Simulation summary

| formula | symmetry | case | functional | lowest ω_opt(Γ) (< 0 if imaginary) [cm-1] |
|---|---|---|---|---|
| Ba₃OTe₂ | P3̄m1, no. 164 | - | DFT-PBEsol | -60.61 |
| V₂AlC MAX phase | - | -3% [112̄0] uniaxial strain | PET-MAD-S 1.6 (machine-learned potential) | 105.6 |